Computed values

BaGeTeO6 (P312) by DFT-r2SCAN => largest electro-optic tensor element rij 0.82 pm/V, maximum n³r 5.04 pm/V, maximum n³r/ε with ε along the applied field 0.47 pm/V
Ti-Co-Bi compound TiCoBi (F-43m) by DFT-r2SCAN => largest electro-optic tensor element rij 1.22 pm/V, maximum n³r 112 pm/V, maximum n³r/ε with ε along the applied field 3.50 pm/V, RI 4.517